formula  symmetry  system  functional  remark  result
Y2IrGe2  C2/m  -  DFT-r2SCAN  -  mean Bader charge on yttrium atoms 1.68 e; mean Bader charge on iridium atoms -1.66 e; mean Bader charge on germanium atoms -0.85 e
orthorhombic AgMgAuHfO<sub>4</sub>  Pmma, No. 51  -  DFT-r2SCAN  -  D<sub>calc</sub> 8.79 g/cm³; energy above the convex hull of competing phases 33 meV/atom; cohesive energy of the solid 5.42 eV per atom
monoclinic SrCu<sub>2</sub>Bi<sub>2</sub>  P2<sub>1</sub>/m, No. 11  -  r2SCAN+rVV10  -  mean atomic volume 24.0 Å^3/atom
Cs4BaSr3Bi4  I-42m  -1.6% biaxial strain in the (001) plane  PET-OMat-S (machine-learned potential)  -  strain-induced change in total energy 1.775 meV/atom; average in-plane stress (tensile positive) -0.349 GPa
monoclinic MgAu<sub>5</sub>Ag<sub>2</sub>  C2/m, No. 12  neutral antisite silver on the magnesium sublattice, 32-atom host supercell  DFT-PBEsol  -  average DOS within approximately ±0.4 eV of the Fermi level 0.287 states/eV per atom
tetragonal DyBi<sub>2</sub>O<sub>4</sub>I  P4/mmm, No. 123  tin-on-bismuth substitution  r2SCAN with HSE06 band edges  -  zero-phonon line (ZPL) for hole capture at q = -1 1.25 eV; relaxation energy E<sub>rel</sub> (hole capture, initial charge -1) 0.67 eV; average vibrational quantum for hole capture by a center of charge -1 41 meV; lower limit on the Huang–Rhys factor for hole capture by a center of charge -1 16.5; classical activation barrier to radiationless hole capture at a centre of charge -1 0.12 eV; E<sub>em</sub> (radiative h⁺ capture, initial charge -1) 0.58 eV
monoclinic TaSe<sub>3</sub>(10-1) on an orthorhombic PtSi(100) substrate  -  -  r2SCAN+rVV10  -  work of separation (WoS) 0.730 J/m^2; d<sub>min</sub> (film–substrate) 2.36 Å; contact potential difference 0.0922 eV
V6Mn4CoPd  I4/mmm  -  PET-OMat-S (machine-learned potential)  without LO-TO splitting  highest-frequency Γ mode without LO–TO splitting 317 cm-1
tetragonal Zr<sub>2</sub>MoN<sub>2</sub>  P4/nmm, No. 129  -  DFT-PBEsol  -  formation energy per atom -1.55 eV per atom
orthorhombic Ag<sub>2</sub>SiS<sub>3</sub>  Cmc2<sub>1</sub>, No. 36  -  DFT-r2SCAN  -  average Ag vibrational frequency ω<sub>av</sub> 63 cm-1; average Si vibrational frequency ω<sub>av</sub> 369 cm-1; average S vibrational frequency ω<sub>av</sub> 257 cm-1
monoclinic Y<sub>4</sub>CoRu  C2/c, No. 15  -  DFT-r2SCAN  -  average QTAIM atomic volume of Y 20.2 Å³; average QTAIM atomic volume of Co 27.9 Å³; average QTAIM atomic volume of Ru 39.5 Å³
tetragonal HfGeAs  P4/nmm, No. 129  -  DFT-r2SCAN  -  average QTAIM atomic volume of Hf 13.6 Å³; average QTAIM atomic volume of Ge 18.9 Å³; average QTAIM atomic volume of As 22.9 Å³
cubic calcium pyrotantalate (Ca<sub>2</sub>Ta<sub>2</sub>O<sub>7</sub>)  Fd-3m, No. 227  bismuth-on-calcium substitution, 1/8 substitution  DFT-PBEsol  -  ΔE<sub>sub</sub> 5.59 eV
EuIr2Ge2  I4/mmm  -  DFT-r2SCAN  -  density of states at the Fermi level 0.47 per eV per atom
triclinic Na<sub>3</sub>V<sub>4</sub>O<sub>12</sub>  P1, No. 1  -  DFT-r2SCAN  -  net magnetization 0.00 μB per atom
Sr2BiIrO6  P21/c  193Ir Mössbauer spectrum  DFT-r2SCAN  -  δ(Ir) relative to metallic Ir -0.30 mm/s